Calculated properties

When Sc3Rh2In3 (P-62m) is calculated with DFT-PBEsol, the unit-cell volume (8 atoms) is 153.6 Å³ and the volume per atom is 19.20 Å³.

When HfSb (Fm-3m) is calculated with PET-OMat-S (machine-learned potential), the unit-cell volume is 196.7 Å³ and the number of atoms in the cell is 8.

When Ni2SiP (Pmn21) is calculated with DFT (r2SCAN), the unit-cell volume is 95.92 Å³ and the number of atoms in the cell is 8.

When Mg2SnGeAs4 (I-4) is calculated with DFT (r2SCAN), the unit-cell volume is 418.3 Å³, the number of formula units Z is 2 and the volume per atom is 26.15 Å³.

We ran DFT (r2SCAN) on Ba5In5Bi (P-6m2) and found that its unit-cell volume is 402.6 Å³ and its number of formula units Z is 1.

When scheelite-type LuVO4 is calculated with PET-OMat-S (machine-learned potential), the unit-cell volume (Z = 4) is 277.6 Å³.

When Ca2LaPt2PdGa3 (Amm2) is calculated with DFT (r2SCAN), the unit-cell volume is 368.7 Å³ and the number of atoms in the cell is 18.

When NaBC (P63/mmc) is calculated with r2SCAN+rVV10, the unit-cell volume is 56.22 Å³ and the number of formula units Z is 2.

We ran DFT (r2SCAN) on Ga24WB7N32 (P1) and found that its unit-cell volume (64 atoms) is 666.2 Å³ and its volume per atom is 10.41 Å³.

When Zr3NiPdCuAl3 (P-6) is calculated with vdW-DF2, the unit-cell volume is 159.9 Å³ and the number of formula units Z is 1.

When YRu3B2 (P6/mmm) is calculated with DFT-PBEsol, the unit-cell volume (Z = 1) is 77.12 Å³.

We ran PBE+D3 on K2Mo3O10 (C2/c) and found that its unit-cell volume is 985.2 Å³, its number of formula units Z is 4 and its volume per atom is 16.42 Å³.

We ran DFT-PBEsol on Cu2AuIn2 (P3m1) and found that its unit-cell volume is 87.49 Å³ and its number of formula units Z is 1.

When ZrSe2 (P-3m1) is calculated with GFN1-xTB (tight binding) (remark: doubtful: it relaxed to a cell whose proportions differ from the given one's by over 8%), the unit-cell volume (Z = 1) is 73.26 Å³.

When Sc3TlB5 (R-3m) is calculated with DFT (r2SCAN), the unit-cell volume (hexagonal axes, Z = 6) is 661.5 Å³.

When GeTe2 (P63mc) is calculated with rev-vdW-DF2, the unit-cell volume is 166.5 Å³ and the number of formula units Z is 2.

When CaCdZn5Se7 (R3m) is calculated with PET-OMat-S (machine-learned potential), the unit-cell volume (hexagonal axes) is 1090 Å³ and the number of atoms in the cell is 42.

When V6PdAs (Pm-3) is calculated with DFT (r2SCAN), the unit-cell volume (Z = 1) is 107.7 Å³.

We ran MACE-MPA-0 (machine-learned potential) on Cu3AsTe2Se2 (C2) and found that its unit-cell volume is 395.8 Å³ and its number of atoms in the cell is 16.

We ran MACE-MPA-0 (machine-learned potential) on Ru2IrCo4 (R3m) and found that its unit-cell volume (hexagonal axes) is 264.6 Å³ and its number of formula units Z is 3.

When Ti5Nb2 (C2/c) is calculated with DFT-PBEsol, the unit-cell volume (Z = 4) is 475.2 Å³ and the volume per atom is 16.97 Å³.

We ran SevenNet-0 (machine-learned potential) on Ca2Nb2Ni11Pd (I4/mmm) and found that its unit-cell volume (Z = 2) is 437.0 Å³.

We ran DFT-PBE on HoTa4C5 (C2/m) and found that its unit-cell volume is 237.4 Å³, its number of formula units Z is 2 and its volume per atom is 11.87 Å³.

We ran r2SCAN+U on Ba2Nd2Fe4O11 (Cmmm) and found that its unit-cell volume (Z = 2) is 486.4 Å³ and its volume per atom is 12.80 Å³.